Calculated properties

compound, symmetry, functional, remark, result
HgLuYO₂, No. 107, MACE-MPA-0 (machine-learned potential), doubtful: it relaxed to a cell whose proportions differ from the given one's by over 8%, conventional cell volume (10 atoms) 193.3 Å³
LiBSe₂, No. 156, PBE, -, conventional cell volume (4 atoms) 74.28 Å³; volume per atom 18.57 Å³